Simulation summary

DFT (PBEsol) gives ditantalum pentoxide (#65) (+3% shear strain between [001] and [100]) (remark: doubtful: two programs disagree under PBEsol) a low-frequency dielectric constant of 130.4. As measured, unstrained Ta2O5 (phase not stated) has a static permittivity of 25 (bulk material). r2SCAN meta-GGA gives Na3GaB4O9 (#11) a ΔHf of -2.45 eV/atom. r2SCAN meta-GGA predicts that LaPtAg (Pnma) has an interband ε2 at 3 eV of 14 and an interband ε2 at 5 eV of 7.8. r2SCAN+SOC gives holmium pentaphosphide (#11) (remark: The undoped crystal's own electrons and holes change the coefficient by 10 μV/K or more up to 10¹⁹ per cm³ at 600 K and up to 10²⁰ at 900 K, and the second set's often at heavier doping and lower temperature too. Those values, of which some even have their sign reversed, hang on the gap, and on giving electrons and holes the same relaxation time. r2SCAN usually makes a gap too narrow. In the DFT code and without spin-orbit coupling, HSE06 gives these bands a gap of 0.67 eV) a 300 K undoped thermopower along the axis of third-highest σ of 168 uV/K, a 600 K undoped thermopower along the axis of third-highest σ of 56 uV/K and a 900 K undoped thermopower along the axis of third-highest σ of 2 uV/K. r2SCAN+rVV10 shifted to the HSE06 gap predicts that C27H24FeN2 (#1) has a refractive index (589 nm, 13° from c) of 1.76, an index of refraction at 27° to the b-axis for a wavelength of 589 nm of 1.91 and a refractive index for 589 nm light polarised at an angle of 21° to the a-axis of 1.97. r2SCAN meta-GGA gives Mo3Ga on c-BN(001) an interfacial energy γ of 4.25 J m-2. r2SCAN meta-GGA gives SrMg3(CO3)4 (R32) (remark: signs depend on the cell's orientation) a piezoelectric coefficient d11 of 6.8 pC/N and a piezoelectric coefficient d14 of -12.9 pC/N. DFT (PBEsol) predicts that B4P2AsSb (#115) has a min. optical phonon freq. at Γ (imag. as negative) of 125.5 1/cm. r2SCAN meta-GGA predicts that MgHgS2 (P-4m2) has a one-dimensional r.m.s. amplitude of vibration of magnesium atoms at 298 K of 0.130 Å, a one-dimensional r.m.s. amplitude of vibration of mercury atoms at 298 K of 0.170 Å and a one-dimensional r.m.s. amplitude of vibration of sulfur atoms at 298 K of 0.127 Å. r2SCAN shifted to the HSE06 gap gives Ca4ZnO5 (#79) a RI at 589 nm (polarization ⊥ c) of 1.92 and a refractive index nc at 589 nm of 1.91. DFT (PBEsol) predicts that bcc elemental tantalum (+4.5% shear strain between [110] and [001]) has an intrinsic resistivity at 300 K of 13.6 micro-ohm cm. Measurements on unstrained Ta (bcc, Im-3m) find a resistivity of 12.4 μΩ cm (293 K). r2SCAN meta-GGA gives LaCrO4F (#12) a valence-band hole effective mass at an angle of 7° to c of 3.3 m_0, an effective hole mass along a direction tilted 7° from the normal to the b–c plane of 9.9 m_0 and a hole effective mass along b of 47 m_0.